DFT results

Crystal  Symmetry  System  Theory  Remark  Result
CoSi2 (110) grown on Ca3AsN (100)  -  -  r2SCAN+rVV10  -  shortest distance across 1.72 Å; interface dipole 3.16 eV
K2RbCs3As2  P3m1, #156  -  r2SCAN+rVV10  -  electrons per atom (filled shells, As 4s) 1.8; band centre from the valence band top (filled shells, As 4s) -8.37 eV; electrons per atom (filled shells, As 4p) 4.8; band centre from the valence band top (filled shells, As 4p) -0.38 eV
MgNaH3  Pnma, #62  -  r2SCAN shifted to the HSE06 gap  -  refractive index at long wavelengths 1.79; electronic permittivity 3.19; refractive index at 589 nm 1.84; birefringence at long wavelengths 0.001; birefringence at 589 nm 0.001; Abbe number 23
In6P2AsSb3  P3m1  -  HSE06 hybrid DFT  -  calculated band gap 0.00 eV
Ni2Si (100) grown on NaInS2 (10-11)  -  -  r2SCAN+rVV10  -  shortest distance across 2.20 Å; interface dipole 1.03 eV
CaScCu2Ga2  P-3m1  -  r2SCAN meta-GGA  -  interband ε2 (3 eV) 11; interband ε2 (5 eV) 7.5
Ca3RhIn3Ge2  P-62m  -  r2SCAN meta-GGA  -  unscreened plasma energy of free electrons 3.53 eV; least unscreened plasma energy over polarisations 3.44 eV; lowest plasmon 12.77 eV; sunlight absorbed by an opaque piece 48 %; daylight through a 10 nm film 23 %; width of hyperbolic range 0.00 eV
(11-20)-oriented Zn2CdMgTe4 surface  P3m1, #156  6.6 Å thick film  DFT (PBEsol)  -  calculated smallest direct gap 2.178 eV
LiNbO3-type TiZnO3  -  -  r2SCAN meta-GGA  -  mean linear thermal expansion (1000 K) 9.5 ppm/K; mean linear thermal expansion (1300 K) 9.6 ppm/K
As2Se3  Pnma, #62  point defect V_{As}, 4c (0.05, 0.25, 0.17)  r2SCAN+rVV10 with HSE06 band edges  The perfect crystal gains by a distortion that a defect or a carrier set off in another calculation, so it is probably unstable at 0 K, and these numbers are for the undistorted form  transition level above valence band (+1/-3) 0.59 eV; transition level below conduction band (+1/-3) 0.69 eV
V3N2  R-3c, #167  -  r2SCAN meta-GGA  -  unscreened plasma energy of free electrons 3.41 eV; least unscreened plasma energy over polarisations 3.35 eV; plasmonic quality −ε1/ε2 at 633 nm 0.07; sunlight absorbed by an opaque piece 40 %; daylight through a 10 nm film 20 %; mean interband ε2 from 800 to 2500 nm 46
Sc3Sb2O2  C2/m, #12  -  r2SCAN meta-GGA  -  plasma frequency 3.11 eV; rms Fermi velocity 7.03 ×10⁵ m/s; resistivity times mean free path 36.5 ×10⁻¹⁶ Ω m²; lowest plasma frequency 0.43 eV; highest plasma frequency 5.33 eV; resistivity times mean free path along best axis 12.5 ×10⁻¹⁶ Ω m²